DFT results

hexagonal EuPd₃Al₂ in P6/mmm by r²SCAN => CIE 1976 lightness 86, CIE a* -2, yellowness (b*) 13, CIELAB chroma C* 13
tetragonal Ti₄ZnAl₁₁ in P4mm, vanadium on the titanium site (site 1 of 4), 25% V by r²SCAN => lattice parameter a 3.859 angstrom, lattice parameter c 16.34 angstrom, avg. dopant–NN distance (12 neighbors) 2.771 angstrom, change in average atomic volume -1.798 %
MoNiAu2 in P4mm by r²SCAN => λ_dip (reflectance) 410 nm, reflectivity at the dip 55 %
orthorhombic KNd₂CuS₄ in Cmcm by r²SCAN => root-mean-square displacement of K along one axis at 0 K 0.066 angstrom, root-mean-square displacement of Nd along one axis at 0 K 0.036 angstrom, root-mean-square displacement of Cu along one axis at 0 K 0.053 angstrom, root-mean-square displacement of S along one axis at 0 K 0.053 angstrom
Na5Ca2Al(PO4)4 in Cc by r²SCAN => Pugh's ratio B/G 1.80, longitudinal sound velocity v_L 5.97 km s⁻¹, transverse acoustic velocity 3.37 km s⁻¹, average elastic wave velocity v_m 3.75 km s⁻¹, Debye temperature (Θ_D) 481 K, glass limit of κ_lat 1.3 W/m·K
VHgBr4 in C2/m by HSE06+D3(BJ) (remark: not the ground state) => theoretical E_gap 1.72 eV
GdPt4In in F-43m by r²SCAN => volume-normalized absorption cross section of a small nanosphere in water (400–700 nm) 12 μm²/μm³, volume-normalized absorption cross section of a small nanosphere in water (700–1350 nm) 4.5 μm²/μm³
cubic YGa in Pm3̄m by r²SCAN => average Y Bader charge 1.44 e, average Ga Bader charge -1.44 e
monoclinic Rb₂Rh₂US₆ in C2/m by r²SCAN => nearest-neighbour Rh–S distance 2.41 angstrom, nearest-neighbour U–S distance 2.68 angstrom, nearest-neighbour Rb–S distance 3.25 angstrom
triclinic C₁₀H₁₁NOS in P1̄ by r²SCAN+rVV10 => density-of-states mass of conduction electrons 4.2 m_0, N_c at room temperature 2.2e+20 per cm³, energy separation to the next conduction band 0.17 eV, effective hole mass 7.1 m_0, hole DOS mass m_dh 7.8 m_0, VB effective density of states at room temperature 5.5e+20 per cm³
KNa5Ba3O6 in P21/m by r²SCAN+rVV10 => density 4.23 g/cm^3, decomposition energy (negative if stable) 22 meV per atom, atomization energy per atom 3.95 eV/atom
monoclinic C₁₀H₁₀LiNO₃ in C2 by r²SCAN+rVV10 => CB effective mass m_n* within the layers 2.8 m_0, density-of-states mass of conduction electrons 9.1 m_0, N_c at room temperature 6.9e+20 per cm³, energy separation to the next conduction band 0.00 eV, effective hole mass 8.6 m_0, in-plane hole mass 7.6 m_0
Zn3BeO4 in Pmn21, at 300 K by r²SCAN => frequency below which phonons contribute 50% of κ_L in 100 nm grains 91 cm-1, frequency below which phonons contribute 90% of κ_L in 100 nm grains 169 cm-1
tetragonal BaSrNb₄O₁₂ in P4/mmm, p-type conduction by HSE06 + spin-orbit coupling => Seebeck coefficient (1e+18 cm⁻³ doping, 900 K) 844 uV/K, Seebeck coefficient (1e+19 cm⁻³ doping, 900 K) 646 uV/K, Seebeck coefficient (1e+20 cm⁻³ doping, 900 K) 448 uV/K, Seebeck coefficient (1e+21 cm⁻³ doping, 900 K) 248 uV/K
P3121 AlPO4(10-10) on Pbcm TlF(100) by r²SCAN+rVV10 with HSE06 band edges => valence band lineup (AlPO₄ measured from TlF) -6.60 eV, conduction band lineup (AlPO₄ measured from TlF) -2.25 eV
orthorhombic TaBeGa in Imma by r²SCAN => formation energy per atom -0.34 eV/atom